Crystal & Space group & Case & Functional & Remark & Result \\
\hline
Al$_6$P$_4$SbAs & C222 & - & PET-OMAD-S (machine-learned potential) & - & atomic volume 22.1 Å3/atom \\
rubidium bismuth molybdate (RbBiMo$_2$O$_8$) & P$\bar{3}$m1 & - & r²SCAN & - & volumetric mass density 4.14 g/cc; decomposition energy (negative if stable) 38 meV per atom; crystal binding energy relative to isolated atoms 5.10 eV atom⁻¹ \\
MgIn$_6$Sn$_2$ & P$\bar{3}$m1 & - & r²SCAN & - & 5s-projected local density of states at the Fermi level per eV per indium atom 0.096; 5p-projected local density of states at the Fermi level per eV per indium atom 0.23; 5s-projected local density of states at the Fermi level per eV per tin atom 0.051; 5p-projected local density of states at the Fermi level per eV per tin atom 0.33 \\
Tl$_3$Mg$_2$PaSe$_6$ & C2/m & - & r2SCAN+rVV10 & - & avg. Bader vol. (Tl) 29.6 Å3; avg. Bader vol. (Mg) 6.3 Å3; avg. Bader vol. (Pa) 19.8 Å3; avg. Bader vol. (Se) 33.2 Å3 \\
Cu$_7$Ag & Fm$\bar{3}$m & - & r²SCAN & without LO-TO splitting & highest Γ-point phonon frequency 265 cm-1 \\
LuVPO & Pmma & +1% biaxial strain in the (100) plane & PBEsol+DMFT & - & largest long-lived d-shell local moment in the paramagnetic state 2.823 μ_B; largest equal-time local magnetic moment of any d shell 3.000 μ_B \\
Rb$_2$CuClF$_3$ & Aea2 & - & r²SCAN & - & computed band-gap energy 2.02 eV \\
CuMnIn2Te4 & I-42m & - & r2SCAN+rVV10 & - & In 5p orbital occupancy per atom 1.6; Te 5s orbital occupancy per atom 1.7; Te 5s-band center vs. E$_F$ (occupied states) -12.44 eV; Te 5p orbital occupancy per atom 4.5; Te 5p-band center vs. E$_F$ (occupied states) -4.00 eV \\
TlPaCl$_6$ & R$\bar{3}$ & - & r2SCAN with spin–orbit coupling & - & spin splitting of the valence band 0.00 meV; k-linear spin-splitting coefficient of the valence band 0.00 eV Å; spin splitting Δ$_{CB}$ 0.00 meV; spin-splitting parameter α of the conduction band 0.00 eV Å \\
monoclinic Ta$_2$O$_5$(110) on a cubic RbCl(100) substrate & - & - & r2SCAN+rVV10 & - & W$_{sep}$ 0.654 J/m²; shortest interfacial contact distance 2.54 Å; interface dipole potential step ΔV 1.90 eV \\
Te in place of Ge or Si at the interface of SiO2 on Si0.75Ge0.25(001) & - & 1.66×10¹⁴ per cm² & r²SCAN & another sort of site lies lower; energies inside the oxide are probably several eV too high; a lone dopant may differ; an idealized interface; this method failed its lab check & energy with respect to the main interfacial site when replacing silicon in the first atomic layer of Si$_{0.75}$Ge$_{0.25}$ 2.68 eV; E(X_O, interface) − E(X, main interface site) -0.85 eV; site energy when replacing silicon in the interior of SiO$_2$, with the main interface site taken as zero 5.49 eV; site energy when replacing oxygen in the interior of SiO$_2$, with the main interface site taken as zero -0.88 eV \\
CaCu$_2$In$_2$ & C2/m & - & r²SCAN & - & unscreened free-carrier plasma energy ħω_p 5.69 eV; lowest principal unscreened plasma frequency 5.38 eV; position of the lowest plasmon resonance 11.29 eV; quasi-static Q$_{LSPR}$ (−ε$_1$/ε$_2$) at 633 nm 0.83; solar absorptance at zero transmittance 33 %; visible light transmittance of a 10 nm film 37 % \\
Sc3AsSeS & Imm2 & -1% biaxial strain in the (001) plane & r²SCAN & - & unit cell dimension a 3.767 Å; b lattice parameter 5.327 Å; c 11.53 Å; volumetric mass density 4.606 g/cc; mean distance to the closest neighbouring atom 2.636 Å; shortest Sc–neighbor distance in the first coordination shell 2.607 Å \\
BaMg2AgZn & I4mm & - & r²SCAN & - & 5d-projected local density of states at the Fermi level per eV per barium atom 1.22; 4d-projected local density of states at the Fermi level per eV per silver atom 0.030; 3d-projected local density of states at the Fermi level per eV per zinc atom 0.005 \\
Rb$_2$PbZrSe$_4$ & P2/m & - & r2SCAN+rVV10 & - & hull distance 15 meV per atom; crystal binding energy relative to isolated atoms 4.04 eV atom⁻¹; volumetric mass density 5.42 g/cc; formation enthalpy with spin-orbit coupling -1.313 eV atom⁻¹ \\
AlPtNiZn & I$\bar{4}$m2 & - & PBEsol & - & atomic volume 12.9 Å3/atom \\
PbZr3O4F6 & Fm-3m & - & r²SCAN & - & G 73.2 GPa; elastic modulus 193 GPa; Poisson ratio 0.32; volumetric mass density 6.67 g/cc; bulk modulus of elasticity 175 GPa; universal elastic anisotropy index 0.06 \\
Sc$_2$Ru$_3$Ga$_2$ & C2/m & - & r²SCAN & - & magnitude of e²qQ/h at the Ga site 15.9 MHz; frequency of the uppermost Ga NQR line 7.98 MHz \\
Cs$_2$AgCmI$_6$ & Fm$\bar{3}$m & - & r2SCAN+rVV10 shifted to the HSE06 gap & - & direct absorption onset at α = 10 μm⁻¹ 4.57 eV; direct optical absorption coefficient α at λ = 589 nm 0.00 per μm; ideal solar cell efficiency for a 0.5 μm thick absorber with direct absorption only 0.2 % \\
Rh5IrS8 & F-43m & - & r²SCAN & - & 4d-projected local density of states at the Fermi level per eV per rhodium atom 0.47; 5d-projected local density of states at the Fermi level per eV per iridium atom 0.78; 3p-projected local density of states at the Fermi level per eV per sulfur atom 0.27 \\
MnScInF$_6$ & P312 & - & r2SCAN+U & - & principal EFG component V$_{zz}$ at the F site -2.96 ×10²¹ V/m²; EFG asymmetry parameter η at the F site 0.71 \\
Ca$_4$GeSe$_5$ & I4 & - & r2SCAN+rVV10 & - & electron effective mass in the ab plane 0.47 mₑ; electron m* (∥ c) 0.40 mₑ \\
BiAsO3 & P21/c & - & r2SCAN+rVV10 & - & monolayer ionization energy 6.01 eV; 1L electron affinity 1.98 eV; geometric thickness of one layer (without vdW radii) 4.35 Å; bulk layer spacing d 6.17 Å; shortest interlayer contact distance d$_{min}$ 2.82 Å \\
K$_3$CeBr$_7$ & Cm & - & r2SCAN+rVV10 & - & m$_h$* (5° from c*) 0.86 mₑ; hole mass along the b-axis 5.7 mₑ \\